Simulation summary

Formula	Space group	System	Method	Remark	Mean electron mass [electron masses]
ordered Si₀.₅Sn₀.₅	F-43m	(111) biaxial strain, ε = +0.75%	GGA-PBEsol	doubtful: the gap is so narrow that the bands may be inverted	0.13
Zr₂PtS₂Se₄	P3m1	-	HSE	-	0.59
Sn4TeSeS6	R3m	-	r²SCAN+SOC	-	0.42
Cs2KHSe2O8	C2/m	-	GGA-PBEsol	-	0.57
RaThN₂	P6₃/mmc	-	r²SCAN	-	0.44
Ca₂AlBiO₆	I4/m	-	GGA-PBEsol	-	0.37
Ba6Ti2Nb10Si8O51	P1	-	r²SCAN	-	5.00
K₂SrCu₂Cl₆	C2/m	-	r²SCAN+rVV10	-	0.50
CsCu₂BiCl₆	R-3	-	EV93	-	0.83
apatite-type Pb₅V₃O₁₂Cl	-	-	r²SCAN	-	3.90
Cu₂CdI₄	P-42m	-	r²SCAN	-	0.24
SrCu2GeSe4	Pmn21	-	r²SCAN+rVV10	-	0.18
SrGa4Se7	C2/c	-	GGA-PBEsol	-	0.18
SrLi2Se2	C2/c	-	GGA-PBEsol	-	0.25
C₃HClTe₃	P2₁/c	P = 2 GPa	HSE06+D3(BJ)	-	0.74
C₁₀H₁₂N₈S₂Zn	C2/c	-	r²SCAN+rVV10	-	8.30
C₁₀H₁₄O₄Pt	P-1	-	mBJ	doubtful	5.20
Ba2MnIrO6	Fm-3m	-	r²SCAN+U	-	2.90
C₁₄H₁₁N₂NdO₁₁	P-1	-	r²SCAN+rVV10	-	6.60
InTiSn₂Cl₈	P-1	-	r²SCAN+U+rVV10	-	2.70
chlorothiazide form I (C₇H₆ClN₃O₄S₂)	-	(001) biaxial strain, ε = +1%	HSE06+D3	doubtful	4.62
Bi₂₄O₃₃(AsO₄)₂	P222	-	r²SCAN	-	0.82
K3La3PtO8	R-3m	-	r²SCAN	-	1.10
Ac2HfN2Te2	I4/mmm	-	revTPSS	doubtful	0.29